Calculated properties

Crystal; Symmetry; System; Theory; Remark; Result
K₃F₂Br; Immm, No. 71; -; HSE06 hybrid DFT; -; calculated band gap Eg 5.8 eV
La₂PdAuGe₂; P6̄m2, No. 187; -; r2SCAN meta-GGA; -; "size of the Pd NMR quadrupolar coupling CQ 196 MHz; Pd NQR frequency ν_NQR (highest line) 58.7 MHz"
ZrS₂(0001)/Ba₂TiO₄(001); -; -; r2SCAN+rVV10 with HSE06 band edges; -; "hole barrier from ZrS₂ into Ba₂TiO₄ -0.602 eV; electron barrier from Ba₂TiO₄ into ZrS₂ -4.70 eV"
V₄MoFe₃; Pmmm, No. 47; -; r2SCAN meta-GGA; -; "imaginary part of the dielectric constant due to interband transitions at 0.5 eV 52; imaginary part of the dielectric constant due to interband transitions at 0.75 eV 42; imaginary part of the dielectric constant due to interband transitions at 1 eV 39; imaginary part of the dielectric constant due to interband transitions at 1.25 eV 34; imaginary part of the dielectric constant due to interband transitions at 1.5 eV 27; imaginary part of the dielectric constant due to interband transitions at 2 eV 24"
LaMoAsO; P4/nmm, No. 129; -; r2SCAN meta-GGA; metallic, and in good metals electrons carry most of the heat; "Pugh ratio (K/G) 2.45; vl 4.80 km/s; transverse wave speed cT 2.47 km/s; Debye velocity 2.77 km/s; Debye temp. 310 K; minimum lattice contribution to the thermal conductivity 0.77 W/m·K"
B2SO6; Ibam; at 300 K; r2SCAN meta-GGA; -; "lattice thermal conductivity along the a axis 7.8 W/m·K; lattice thermal conductivity along [010] 7.9 W/m·K; lattice thermal conductivity along the c axis 9.9 W/m·K"
B2CS; I-42d; N on C's site; HSE06 hybrid DFT; -; "(+1/0) thermodynamic transition level above the valence band edge 2.15 eV; (+1/0) thermodynamic transition level below the conduction band edge 0.07 eV"
Sc₂Ti₂CBi₂; I4/mmm, No. 139; -; r2SCAN meta-GGA; -; "G-modulus 45.0 GPa; Young's modulus E 113 GPa; Poisson's ratio σ 0.25; crystallographic density Dx 7.35 g/cc; bulk modulus 75.7 GPa; universal anisotropic index 0.80"
amorphous Sn₂₀.₈In₇.₃Ga₅.₁Zn₃.₃O₆₃.₅; -; -; r2SCAN+rVV10; a learned potential made the glass; "electronic contribution to the dielectric constant 4.27; static dielectric constant κ 15.3"
YAgTeSe; P21; -; r2SCAN+rVV10; -; "phonon free energy at 50 K 19 meV atom⁻¹; phonon free energy at 100 K 12 meV atom⁻¹; phonon free energy at 200 K -17 meV atom⁻¹; phonon free energy at 298 K -57 meV atom⁻¹; phonon free energy at 600 K -226 meV atom⁻¹; phonon free energy at 1000 K -509 meV atom⁻¹"
Ca(001) on B-ended ZrB₂(0001); -; -; r2SCAN+rVV10; -; "W_sep 3.66 J m-2; work of adhesion Wad (at most 2γ_metal) 1.10 J m-2; contact angle 0 °; equilibrium interfacial distance d0 1.99 Å"
NiBi (nickel bismuthide); Cmcm, No. 63; -; r2SCAN meta-GGA; -; "nickel 3d occupation number per atom 9.0; mean energy of the filled nickel 3d states measured from the Fermi level -1.66 eV; bismuth 6s occupation number per atom 1.9; mean energy of the filled bismuth 6s states measured from the Fermi level -11.15 eV; bismuth 6p occupation number per atom 3.3; mean energy of the filled bismuth 6p states measured from the Fermi level -3.70 eV"
TiIr6Ga5; Immm; -; r2SCAN meta-GGA; -; "CIE L* 77; CIELAB red-green coordinate a* -2; color parameter b* 1; chroma C* 2"
Cr₄GeSe₈; F4̄3m, No. 216; 300 K; r2SCAN meta-GGA; "metallic, and in good metals electrons carry most of the heat; the lattice part leaves out scattering by electrons, so may be too high"; "lattice thermal conductivity κL 7.6 W/m·K; κL (isotopically pure) 7.7 W/m·K; polycrystalline lattice thermal conductivity (100 nm grain size) 3.4 W/m·K; thermal diffusivity due to phonons 4.3 mm²/s; isochoric volumetric heat capacity 1.75 MJ/(m³ K); specific-heat-weighted anharmonic phonon linewidth in percent of frequency 0.84"
Ru₂IrSi₃; P4/mmm, No. 123; neutral ruthenium vacancy (V_Ru), 24 atoms per supercell; r2SCAN meta-GGA; -; average DOS within approximately ±0.4 eV of the Fermi level 0.359 states/eV per atom
Ti₂VRh; P4/mmm, No. 123; -; r2SCAN meta-GGA; -; formation energy -0.5 eV atom⁻¹